{"compound": "rhombohedral Ti8C5(01-12) deposited on tetragonal YSi2(001)", "method": "r²SCAN+rVV10", "work of separation [J m-2]": 3.19, "shortest interfacial contact distance [angstrom]": 1.88, "V_CPD [eV]": -0.954}